formula & space group & method & result & experiment \\
\hline
monoclinic Ti$_{2}$O$_{3}$ & Cm, no. 8 & r2SCAN+U & energy above the hull (EAH) 34 meV per atom; ρ 4.32 g/cc & Ti2O3 (R-3c): density = 4.486 g/cm³ (298 K) \\
triclinic Ag$_{5}$O$_{2}$(PO$_{4}$)$_{2}$ & P$\bar{1}$, no. 2 & DFT (r2SCAN) & energy above the hull (EAH) 42 meV per atom; atomization energy per atom 4.01 eV atom⁻¹; ρ 5.51 g/cc & - \\
triclinic CuC$_{2}$O$_{2}$N$_{2}$H$_{10}$Cl$_{2}$ & P$\bar{1}$, no. 2 & r2SCAN+rVV10 & energy above the hull (EAH) 370 meV per atom; atomization energy per atom 3.55 eV atom⁻¹; ρ 2.18 g/cc & - \\
rhombohedral InNb$_{4}$Te$_{4}$Se$_{4}$ & R3m, no. 160 & r2SCAN+rVV10 & energy above the hull (EAH) 20 meV per atom; atomization energy per atom 4.65 eV atom⁻¹; ρ 6.35 g/cc; spin-orbit-corrected formation energy per atom -0.760 eV atom⁻¹ & - \\
triclinic Pu$_{2}$BrCl$_{8}$ & P$\bar{1}$, no. 2 & r2SCAN+rVV10 & energy above the hull (EAH) 157 meV per atom; atomization energy per atom 3.56 eV atom⁻¹; ρ 4.46 g/cc; spin-orbit-corrected formation energy per atom -1.801 eV atom⁻¹ & - \\
cubic Na$_{3}$AsSe$_{3}$ & P2$_{1}$3, no. 198 & r2SCAN+rVV10 & energy above the hull (EAH) 0.0 meV per atom; atomization energy per atom 3.03 eV atom⁻¹; ρ 3.69 g/cc & - \\
monoclinic Ca$_{2}$CrVO$_{6}$ & P2$_{1}$/c, no. 14 & r2SCAN+U & energy above the hull (EAH) 41 meV per atom; ρ 4.36 g/cc & - \\
tavorite Fe(SO$_{4}$)F & P$\bar{1}$, no. 2 & r2SCAN+U & energy above the hull (EAH) 0.0 meV per atom; ρ 3.33 g/cc & - \\
rhombohedral Rb$_{4}$MgAs$_{2}$ & R$\bar{3}$m, no. 166 & r2SCAN+rVV10 & energy above the hull (EAH) 78 meV per atom; atomization energy per atom 2.13 eV atom⁻¹; ρ 2.87 g/cc & - \\
Cs3CeF7 & Cm & DFT (r2SCAN) & energy above the hull (EAH) 0.0 meV per atom; atomization energy per atom 4.60 eV atom⁻¹; ρ 4.17 g/cc & - \\
rhombohedral Rb$_{2}$MnZr$_{3}$S$_{8}$ & R3m, no. 160 & r2SCAN+rVV10 & energy above the hull (EAH) 14 meV per atom; atomization energy per atom 5.08 eV atom⁻¹; ρ 3.22 g/cc & - \\
triclinic LiV$_{3}$O$_{6}$(TeO$_{3}$)$_{2}$ & P$\bar{1}$, no. 2 & DFT (r2SCAN) & energy above the hull (EAH) 0.0 meV per atom; atomization energy per atom 5.04 eV atom⁻¹; ρ 4.39 g/cc; spin-orbit-corrected formation energy per atom -2.020 eV atom⁻¹ & - \\
VTe4Br & C2/c & r2SCAN+rVV10 & energy above the hull (EAH) 138 meV per atom; atomization energy per atom 3.06 eV atom⁻¹; ρ 6.08 g/cc; spin-orbit-corrected formation energy per atom -0.314 eV atom⁻¹ & - \\
FrCu2ICl2 & P21/m & r2SCAN+rVV10 & energy above the hull (EAH) 0.0 meV per atom; ρ 5.37 g/cc; spin-orbit-corrected formation energy per atom -1.053 eV atom⁻¹ & - \\
rhombohedral YBr$_{3}$ & R$\bar{3}$, no. 148 & r2SCAN+rVV10 & energy above the hull (EAH) 0.0 meV per atom; atomization energy per atom 4.33 eV atom⁻¹; ρ 3.99 g/cc & cohesive energy = 4.12 eV per atom (heats of formation), density = 3.95 g/cm³ (FeCl3 type) \\
monoclinic NiAl$_{2}$O$_{4}$ & Cm, no. 8 & r2SCAN+U & energy above the hull (EAH) 26 meV per atom; ρ 4.49 g/cc & NiAl2O4 (spinel, Fd-3m): density = 4.5 g/cm³ (X-ray density) \\
orthorhombic Rb$_{2}$Co$_{2}$PtS$_{4}$ & Fmmm, no. 69 & DFT (r2SCAN) & energy above the hull (EAH) 46 meV per atom; atomization energy per atom 3.96 eV atom⁻¹; ρ 4.85 g/cc; spin-orbit-corrected formation energy per atom -0.796 eV atom⁻¹ & - \\
triclinic C$_{14}$H$_{13}$N$_{5}$O$_{2}$S & P$\bar{1}$, no. 2 & r2SCAN+rVV10 & energy above the hull (EAH) 316 meV per atom; atomization energy per atom 4.91 eV atom⁻¹; ρ 1.54 g/cc & - \\
triclinic NaPuAs$_{2}$O$_{7}$ & P1, no. 1 & r2SCAN+U & energy above the hull (EAH) 126 meV per atom; ρ 5.16 g/cc & - \\
monoclinic MnV$_{2}$Se$_{2}$S$_{2}$ & C2/m, no. 12 & DFT (r2SCAN) & energy above the hull (EAH) 37 meV per atom; atomization energy per atom 4.43 eV atom⁻¹; ρ 4.85 g/cc & - \\
monoclinic ReH$_{2}$Br$_{6}$ & P2$_{1}$/c, no. 14 & r2SCAN+rVV10 & energy above the hull (EAH) 21 meV per atom; atomization energy per atom 2.71 eV atom⁻¹; ρ 5.05 g/cc; spin-orbit-corrected formation energy per atom -0.305 eV atom⁻¹ & - \\
orthorhombic Bi$_{2}$NiO$_{6}$ & Pnnm, no. 58 & r2SCAN+U & energy above the hull (EAH) 45 meV per atom; ρ 8.02 g/cc; spin-orbit-corrected formation energy per atom -0.927 eV atom⁻¹ & - \\
RbLuSe2 & R-3m & r2SCAN+rVV10 & energy above the hull (EAH) 0.0 meV per atom; atomization energy per atom 4.68 eV atom⁻¹; ρ 6.02 g/cc & - \\
triclinic C$_{4}$H$_{10}$O & P1, no. 1 & r2SCAN+rVV10 & energy above the hull (EAH) 75 meV per atom; atomization energy per atom 4.11 eV atom⁻¹; ρ 1.12 g/cc & - \\